crystal	space group	functional	cell volume (Z = 2) [Å³]
TiNbAl3Pt3	No. 25	BEEF-vdW	253.5